DFT results

Task: estimate the r²SCAN result for RbEuPO4 in Pnma.
Answer: elastic constant (C11) 132 GPa, elastic constant (C12) 41.7 GPa, elastic constant (C13) 22.8 GPa, elastic constant (C22) 117 GPa, elastic constant (C23) 51.8 GPa and elastic constant (C33) 94.4 GPa

Q: What does r2SCAN+rVV10 give for C34H20F4O2 in P-1, no. 2?
A: The elastic constant (C44) is 7.2 GPa, the elastic constant (C55) is 13.2 GPa, the elastic constant (C66) is 10.5 GPa, the elastic constant (C14) is 0.1 GPa, the elastic constant (C15) is -5.9 GPa and the elastic constant (C16) is 5.5 GPa.

Task: estimate the r²SCAN result for Cu2HgSnS4 in Pmn2_1, no. 31.
Answer: elastic constant (C44) 21.2 GPa, elastic constant (C55) 21.0 GPa and elastic constant (C66) 22.0 GPa

Task: estimate the r2SCAN+rVV10 and r2SCAN result for ordered AgGaTe1.5S0.5 in C2, no. 5.
Answer: elastic constant (C46) -1.0 GPa